DFT results

[r2SCAN] Y₃MgCu₈ in #160: unit cell volume (hexagonal axes, 36 atoms) = 580.7 Å³, volume per atom = 16.13 Å³
[r2SCAN] Ag₃HS₂ in #166: unit cell volume (hexagonal axes, 18 atoms) = 370.3 Å³
[r2SCAN] Ti6Al2H in P-3m1: cell volume V (9 atoms) = 133.6 Å³
[r2SCAN] Nb₆IrAl in #200: unit-cell volume (Z = 1) = 137.4 Å³
[r2SCAN+rVV10] LiCdAsS₄ in #82: cell volume V (14 atoms) = 334.7 Å³
[PBE] Mg₆Bi₃Sb in #8: unit cell volume = 559.3 Å³, number of formula units Z = 2, volume per atom = 27.97 Å³
[r2SCAN] Y₂PtGa in #123: cell volume V (Z = 1) = 87.60 Å³, volume per atom = 21.90 Å³
[LDA] MgCdHg₃ZnTe₆ in #1: unit cell volume = 385.5 Å³, number of atoms in the cell = 12
[PBE+D3(BJ)] LiAlBr₄ in #65: volume of the unit cell (12 atoms) = 294.4 Å³, volume per atom = 24.53 Å³
[PET-MAD-S 1.6 (machine-learned potential)] antiperovskite La₃PbC: cell volume V = 140.8 Å³, number of formula units Z = 1
[HSE06] In₄GeSb₂S in #121: conventional cell volume = 502.5 Å³, number of atoms in the cell = 16, volume per atom = 31.41 Å³
[PBE] Ag2BaTe2 in Pnma: volume of the unit cell = 614.8 Å³, number of atoms in the cell = 20, volume per atom = 30.74 Å³
[r2SCAN] CoCu₄In in #216 (remark: not the ground state; doubtful): unit-cell volume (24 atoms) = 320.2 Å³
[PBEsol] Sr₂FePtO₆ in #148 (remark: doubtful): conventional cell volume (hexagonal axes, Z = 3) = 351.7 Å³
[PBEsol] K₂AuH₅ in #107: volume of the unit cell = 267.0 Å³, number of formula units Z = 2
[PET-OMAD-S (machine-learned potential)] Sc₂CuAg in #123: volume of the unit cell (Z = 1) = 72.00 Å³
[PET-OMat-S (machine-learned potential)] Cd₃ZnSTe₃ in #38: unit-cell volume (16 atoms) = 511.5 Å³
[PET-MAD-S 1.6 (machine-learned potential)] Mg₄IrCu₃ in #123: volume of the unit cell = 118.9 Å³, number of atoms in the cell = 8
[r2SCAN] Ca₂RuZn₆ in #164: unit-cell volume = 161.3 Å³, number of formula units Z = 1
[PBE+D3(BJ)] Hf₃SnS₃Se₅ in #156: conventional cell volume = 283.8 Å³, number of formula units Z = 1
[PBEsol] Ca₂SeF₂ in #69: cell volume = 342.5 Å³, number of formula units Z = 4
[MACE-MPA-0 (machine-learned potential)] Hf₃NbMn₄ in #47: unit cell volume (8 atoms) = 123.9 Å³, volume per atom = 15.49 Å³
[r2SCANh] LiAl(PO4)(OH) in P-1: unit cell volume = 159.5 Å³, number of formula units Z = 2
[optB86b-vdW] BiO2 in C2/c: cell volume (24 atoms) = 344.2 Å³, volume per atom = 14.34 Å³
[PET-OMat-S (machine-learned potential)] Al₂AsBi in #160: unit-cell volume (hexagonal axes, 12 atoms) = 339.2 Å³
[PBE+D3(BJ)] CdZn₃S₂Te₂ in #35: unit-cell volume (16 atoms) = 404.3 Å³
[PET-MAD-S 1.6 (machine-learned potential)] Mg₂Cd₂Se₃Te in #156: volume of the unit cell = 234.1 Å³, number of formula units Z = 1, volume per atom = 29.26 Å³
[HSE06] VAl in Cmmm: unit cell volume (4 atoms) = 55.75 Å³, volume per atom = 13.94 Å³
[r2SCAN] ZrScB₄ in #191: unit cell volume (6 atoms) = 61.03 Å³
[r2SCAN] BaBe3O4 in P-62c: unit cell volume (Z = 2) = 172.6 Å³
[rev-vdW-DF2] SnPS₃ in #148: conventional cell volume (hexagonal axes) = 720.3 Å³, number of atoms in the cell = 30
[PBE] In₄AlSb₅ in #160: unit cell volume (hexagonal axes) = 1055 Å³, number of formula units Z = 3